DFT results

Calculations on the point defect Ni(Cd) in sphalerite-type cadmium(II) telluride with HSE06 yield an emission width at 300 K (hole capture at charge -1) of 0.22 eV.

With r2SCAN with HSE06 band edges, we obtain for the point defect V(Te) in BaSrAg2Te2F2 in P4mm (1a position with (x, y, z) = (0, 0, 0.81)) (remark: further charges may be stable) an emission width at 300 K (electron capture at charge +2) of 0.55 eV.

With r2SCAN with HSE06 band edges, we obtain for O vacancy in M-YTaO4 in C2/c (site 8f at 0.24 0.47 0.21) an emission width at 300 K (hole capture at charge +1) of 0.70 eV.

Calculations on the point defect Li(Mg) in ordered Mg0.2Cd0.8S in I-4 with r2SCAN+rVV10 with HSE06 band edges yield an emission width at 300 K (electron capture at charge 0) of 0.43 eV.